First-principles data

| Compound | Symmetry | Case | Theory | Remark | Result |
|---|---|---|---|---|---|
| Sn5GeSb4 | I4/mmm | - | r²SCAN+rVV10 | - | volume 27.5 Å³/atom |
| PtCu | Cmmm | - | PET-OMat-S (machine-learned potential) | - | formation energy -0.12 eV/atom |
| Ni7Si | P-6m2 | - | DFT (r2SCAN) | doubtful | elastic constant C44 62.80 GPa; orbital moment of the most magnetic element 0.037 μB; Poisson's ratio (Hill average) 0.327; longitudinal speed of sound in a polycrystal 6.233 km/s; transverse speed of sound in a polycrystal 3.159 km/s; elastic Debye temperature 481.5 K |
| Na2CoGa2O6 | C2/m | - | r²SCAN+U | - | electron density of states mass 8.9 m_e; effective density of conduction states at 300 K 6.6e+20 per cm³; distance to the next conduction band of its spin 0.09 eV; hole mass 2.6 m_e; hole density of states mass 3.4 m_e; effective density of valence states at 300 K 1.6e+20 per cm³ |
| PbAs2O6 | P-31m | Mn on As's site | hybrid DFT (HSE06) | further charges may be stable | transition level above valence band (-1/-2) 2.46 eV; transition level below conduction band (-1/-2) 1.40 eV |
| TaMoSi2C4 | P3m1 | under an applied pressure of 4 GPa | DFT (r2SCAN) | - | volume 11.6 Å³/atom |
| BaTe | P6_3/mmc | Ba monovacancy (V_{Ba}) | r²SCAN+rVV10 with HSE06 band edges | - | zero phonon line (electron capture at charge -1) 1.43 eV; relaxation energy (electron capture at charge -1) 0.26 eV; mean phonon energy (electron capture at charge -1) 14 meV; lower bound on the Huang Rhys factor (electron capture at charge -1) 19.4; classical barrier to nonradiative capture (electron capture at charge -1) 1.29 eV; emission peak if radiative (electron capture at charge -1) 1.17 eV |
| SrAu4Sn6 | I-42m | - | DFT (r2SCAN) | - | resistivity times mean free path along worst axis 61.4 ×10⁻¹⁶ Ω m² |